First-principles data

* orthorhombic CoPt₂Cu₃ [Pmmm]: DFT (LDA) (remark: another spin order may be lower) net moment per formula unit 2.27 μB
* orthorhombic TiRuO₄ [Cmmm]: DFT-r2SCAN magnetic moment 0.00 μB per formula unit
* ZrTaIr2SnSb [P-4m2]: DFT-PBEsol net magnetic moment 0.00 μB per formula unit
* cubic Ba₂NiO₄ [Fd3̄m]: DFT-PBEsol (remark: another spin order may be lower) magnetic moment per formula unit 4.00 μB
* cubic Li₂CdPb [Fm3̄m]: DFT-r2SCAN net magnetisation 0.00 μB per formula unit
* Hg2Mn3O8 [C2/m]: DFT-r2SCAN (remark: other calculations of this phase find no net moment) net magnetic moment 9.00 μB per formula unit
* rhombohedral MgNi₇C₃₂O₃₂ [R3]: r2SCAN+rVV10 (remark: the magnetic order is undecided) total magnetic moment per formula unit 2.00 μB
* cubic barium boride [Pm3̄m]: r2SCAN+rVV10 net magnetisation 0.00 μB per formula unit
* rhodochrosite (manganous carbonate): DFT-HSE06 total magnetic moment 0.00 μB per formula unit
* LuFeO₃ orthoferrite: r2SCAN+U (remark: in its own antiferromagnetic order) net moment per formula unit 0.00 μB
* Bi2MgTiO6 [R3]: r2SCANh magnetic moment per formula unit 0.00 μB
* Ir2Ge3 [R-3c]: DFT-r2SCAN net magnetisation 0.00 μB per formula unit
* orthorhombic Tl₃FeCl₅ [Cmcm]: r2SCAN+U+rVV10 magnetic moment per formula unit 0.00 μB
* hexagonal Ra₂ZrTaO₆ [P6₃/mmc]: DFT-r2SCAN magnetic moment 0.00 μB per formula unit
* tetragonal Ca₂NiO₂Cl₂ [I4/mmm]: r2SCAN+U+rVV10 total magnetic moment per formula unit 0.00 μB
* fergusonite LuNbO4 [C2/c]: DFT-HSE06 net moment 0.00 μB/formula unit